{"compound": "FePd2", "space_group": "Immm, #71", "method": "DFT (r2SCAN)", "energy above hull [meV/atom]": 0.0, "cohesive energy [eV/atom]": 4.45, "states at Fermi level [per eV per atom]": 0.48, "unenhanced Sommerfeld coefficient [mJ/(mol K²)]": 3.36, "density [g/cm³]": 10.46}
{"compound": "Nb6PtGa", "space_group": "Pm-3, #200", "method": "DFT (r2SCAN)", "energy above hull [meV/atom]": 33, "cohesive energy [eV/atom]": 6.24, "states at Fermi level [per eV per atom]": 1.32, "unenhanced Sommerfeld coefficient [mJ/(mol K²)]": 24.88, "density [g/cm³]": 9.90, "formation energy with spin-orbit coupling [eV/atom]": -0.361}
{"compound": "Ba2Au6ZnAl", "space_group": "R-3m", "method": "DFT (r2SCAN)", "energy above hull [meV/atom]": 53, "cohesive energy [eV/atom]": 3.58, "states at Fermi level [per eV per atom]": 0.40, "unenhanced Sommerfeld coefficient [mJ/(mol K²)]": 9.4, "density [g/cm³]": 10.57, "formation energy with spin-orbit coupling [eV/atom]": -0.610}
{"compound": "Ca3TaO6", "space_group": "C2/m", "method": "DFT (r2SCAN)", "energy above hull [meV/atom]": 123, "cohesive energy [eV/atom]": 6.15, "states at Fermi level [per eV per atom]": 0.14, "unenhanced Sommerfeld coefficient [mJ/(mol K²)]": 3.2, "density [g/cm³]": 4.83, "formation energy with spin-orbit coupling [eV/atom]": -3.029}
{"compound": "NdCu4Al8", "space_group": "I4/mmm, #139", "method": "DFT (r2SCAN)", "energy above hull [meV/atom]": 0.0, "states at Fermi level [per eV per atom]": 0.24, "unenhanced Sommerfeld coefficient [mJ/(mol K²)]": 7.4, "density [g/cm³]": 5.15}
{"compound": "Sc5Ru4Zn", "space_group": "P4/mmm, #123", "method": "DFT (r2SCAN)", "energy above hull [meV/atom]": 18, "cohesive energy [eV/atom]": 5.25, "states at Fermi level [per eV per atom]": 0.61, "unenhanced Sommerfeld coefficient [mJ/(mol K²)]": 14.3, "density [g/cm³]": 6.87}
{"compound": "YbOsO3", "space_group": "Cmcm, #63", "method": "DFT (r2SCAN)", "energy above hull [meV/atom]": 171, "cohesive energy [eV/atom]": 5.81, "states at Fermi level [per eV per atom]": 1.01, "unenhanced Sommerfeld coefficient [mJ/(mol K²)]": 11.85, "density [g/cm³]": 12.13, "formation energy with spin-orbit coupling [eV/atom]": -2.093}
{"compound": "PdAuSb", "space_group": "I4mm", "method": "DFT (r2SCAN)", "energy above hull [meV/atom]": 133, "cohesive energy [eV/atom]": 3.51, "states at Fermi level [per eV per atom]": 0.35, "unenhanced Sommerfeld coefficient [mJ/(mol K²)]": 2.49, "density [g/cm³]": 12.54, "formation energy with spin-orbit coupling [eV/atom]": -0.145}
{"compound": "CaSc", "space_group": "P4/nmm", "method": "DFT (r2SCAN)", "energy above hull [meV/atom]": 132, "cohesive energy [eV/atom]": 2.92, "states at Fermi level [per eV per atom]": 0.87, "unenhanced Sommerfeld coefficient [mJ/(mol K²)]": 4.12, "density [g/cm³]": 2.15}
{"compound": "Sc4CoRu3", "space_group": "I4/mmm, #139", "method": "DFT (r2SCAN)", "energy above hull [meV/atom]": 8, "cohesive energy [eV/atom]": 5.47, "states at Fermi level [per eV per atom]": 0.65, "unenhanced Sommerfeld coefficient [mJ/(mol K²)]": 12.32, "density [g/cm³]": 6.95}
{"compound": "LaMgCo", "space_group": "P-62m", "method": "DFT (r2SCAN)", "energy above hull [meV/atom]": 164, "cohesive energy [eV/atom]": 3.39, "states at Fermi level [per eV per atom]": 0.76, "unenhanced Sommerfeld coefficient [mJ/(mol K²)]": 5.34, "density [g/cm³]": 5.27}
{"compound": "TaNi12In3", "space_group": "P4/mmm", "method": "DFT (r2SCAN)", "energy above hull [meV/atom]": 35, "cohesive energy [eV/atom]": 4.58, "states at Fermi level [per eV per atom]": 0.54, "unenhanced Sommerfeld coefficient [mJ/(mol K²)]": 20.5, "density [g/cm³]": 10.25, "formation energy with spin-orbit coupling [eV/atom]": -0.143}
{"compound": "MnFe2Rh", "space_group": "I-4m2, #119", "method": "DFT (r2SCAN)", "energy above hull [meV/atom]": 157, "cohesive energy [eV/atom]": 4.57, "states at Fermi level [per eV per atom]": 0.93, "unenhanced Sommerfeld coefficient [mJ/(mol K²)]": 8.80, "density [g/cm³]": 8.66}
{"compound": "PaCo5P2", "space_group": "Immm, #71", "method": "DFT (r2SCAN)", "energy above hull [meV/atom]": 72, "cohesive energy [eV/atom]": 5.15, "states at Fermi level [per eV per atom]": 0.48, "unenhanced Sommerfeld coefficient [mJ/(mol K²)]": 8.96, "density [g/cm³]": 9.93, "formation energy with spin-orbit coupling [eV/atom]": -0.566}
{"compound": "CoPt2Cu", "space_group": "Cmmm, #65", "method": "DFT (r2SCAN)", "energy above hull [meV/atom]": 32, "cohesive energy [eV/atom]": 5.13, "states at Fermi level [per eV per atom]": 0.59, "unenhanced Sommerfeld coefficient [mJ/(mol K²)]": 5.56, "density [g/cm³]": 15.79, "formation energy with spin-orbit coupling [eV/atom]": -0.123}
{"compound": "HfVFe", "space_group": "Amm2", "method": "DFT (r2SCAN)", "energy above hull [meV/atom]": 10, "cohesive energy [eV/atom]": 5.38, "states at Fermi level [per eV per atom]": 0.74, "unenhanced Sommerfeld coefficient [mJ/(mol K²)]": 5.22, "density [g/cm³]": 10.35, "formation energy with spin-orbit coupling [eV/atom]": -0.150}